cubic ScTaOs₂ (#225) / PBE / net moment per formula unit: 0.00 μB
monoclinic NiVO₄ (#12) / PBEsol / magnetic moment per formula unit: 0.55 μB